DFT results

Calculations on Y on Cd's site in CdPdF6 (R-3) with r²SCAN with HSE06 band edges (remark: further charges may be stable) yield a ZPL (h⁺ capture at q = 0) of 2.33 eV, an E<sub>rel</sub> (h⁺ capture at q = 0) of 0.97 eV, an average vibrational quantum for hole capture by a center of charge 0 of 54 meV, a lower bound on the HR factor for hole capture at charge 0 of 18.1, a classical energy barrier for hole capture by multiphonon emission at charge 0 of 0.48 eV and a peak emission energy E<sub>em</sub> for hole capture at charge 0 (if radiative) of 1.36 eV. With r²SCAN with HSE06 band edges, we obtain for Ga on V's site in GaVO4 (C2/m) (remark: further charges may be stable) a ZPL of the conduction-band-to-defect transition (initial charge state -1) of 1.92 eV, a Franck-Condon shift d<sub>FC</sub> for capture of an electron by a center of charge -1 of 1.08 eV, a mean phonon energy E<sub>ph</sub> for capture of an electron by the -1 charge state of 48 meV, a lower bound on the Huang–Rhys factor S for electron capture in charge state -1 of 22.7 and a peak photon energy emitted if electron capture by the -1 charge state is radiative of 0.84 eV. Calculations on H at an interstitial site (H<sub>i</sub>) in perchloronaphthalene (P2<sub>1</sub>/c) with r²SCAN+rVV10 with HSE06 band edges yield a ZPL (h⁺ capture at q = -1) of 1.53 eV. Calculations on Cu at an interstitial site (Cu<sub>i</sub>) in w-boron nitride (P6<sub>3</sub>mc) with r²SCAN with HSE06 band edges yield a ZPL (h⁺ capture at q = 0) of 4.81 eV, an E<sub>rel</sub> (h⁺ capture at q = 0) of 0.41 eV, an average vibrational quantum for hole capture by a center of charge 0 of 131 meV, a lower bound on the HR factor for hole capture at charge 0 of 3.1, a classical energy barrier for hole capture by multiphonon emission at charge 0 of 11.89 eV and a peak emission energy E<sub>em</sub> for hole capture at charge 0 (if radiative) of 4.41 eV.